Calculated properties

β′-AgZn (Pm-3m) by LDA -> cell volume (2 atoms) 29.27 Å³
AuInBi (P6_3mc) by PET-OMat-S (machine-learned potential) -> unit cell volume (6 atoms) 166.0 Å³, volume per atom 27.67 Å³
mullite-type Bi2Ga4O9 by r2SCAN0 -> unit cell volume 383.1 Å³, number of formula units Z 2, volume per atom 12.77 Å³
In5PAs4 (I-4) by GGA-PBEsol -> volume of the unit cell 552.1 Å³, number of formula units Z 2, volume per atom 27.61 Å³
NdSF (P4/nmm) by GGA-PBE -> volume of the unit cell 109.5 Å³, number of formula units Z 2
Co3CuAl3 (R3m) by GGA-PBEsol -> cell volume (hexagonal axes) 260.1 Å³, number of atoms in the cell 21
Y3FeIn (Pm-3m) by GGA-PBEsol -> volume of the unit cell (Z = 1) 129.4 Å³, volume per atom 25.88 Å³
Y2H2TeSe3 (Pm) by HSE06+D3 -> unit cell volume 208.4 Å³, number of atoms in the cell 8